DFT results

crystal	space group	functional	energy separation ΔE to the next valence band [eV]
Pb2TeBr2	P-3m1, #164	r2SCAN+rVV10	0.39